Calculated properties

With Boltzmann equation in PET-MAD, on a structure that the potential relaxed and DFT didn't, we obtain for BeZn2GeP2Se2 in P-4m2 (temperature: 300) a mean lattice thermal conductivity at 300 K by the Boltzmann equation in a learned potential of 30.03 W/(m K), a lattice thermal conductivity in its best direction at 300 K by the Boltzmann equation in a learned potential of 34.18 W/(m K), a lattice thermal conductivity in its worst direction at 300 K by the Boltzmann equation in a learned potential of 21.73 W/(m K), a ratio of the best direction's lattice thermal conductivity to the worst's at 300 K by the Boltzmann equation in a learned potential of 1.57, a mean lattice thermal conductivity with one isotope of each element at 300 K by the Boltzmann equation in a learned potential of 33.29 W/(m K) and a mean width of the phonons, as a share of their frequency, at 300 K by the Boltzmann equation in a learned potential of 0.69 %.
Calculations on Co4Ni in Immm (+2.4% biaxial strain in the (100) plane) with PBEsol yield a lowest optical phonon at the zone centre (negative if imaginary) of 115.8 cm⁻¹.
Calculations on Ti3Au3Zn3Al2Ga in P-1 (P-1 order with 56% unlike pairs) with r2SCAN yield a density of 9.353 g/cm³, a mean distance to the nearest neighbour of 2.753 Å, a lattice constant a of 5.673 Å, a lattice constant b of 8.721 Å and a lattice constant c of 8.933 Å.
With r2SCAN, we obtain for LaVNiP2 in I-4m2 an interband ε2 (3 eV) of 9.0 and an interband ε2 (5 eV) of 9.5.
Calculations on Ca2IrGa12 in P4/mmm with r2SCAN yield a formation energy of -0.38 eV/atom.
With r2SCAN+rVV10, we obtain for Cs2HgCl4 in Pnma an electron density of states mass of 0.67 m_e, an effective density of conduction states at 300 K of 1.4e+19 per cm³, a distance to the next conduction band of 0.24 eV, a hole mass of 1.8 m_e, a hole density of states mass of 4.3 m_e and an effective density of valence states at 300 K of 2.2e+20 per cm³.
Calculations on Ni6CoSb in P-6m2 with SevenNet-l3i5 (machine-learned potential) yield a bulk modulus of 199 GPa.
With r2SCAN, we obtain for Ce(AsO4)F in Pnma, #62 a nearest neighbours (As–O) of 1.67 Å, a nearest neighbours (Ce–O) of 2.22 Å and a nearest neighbours (Ce–F) of 2.24 Å.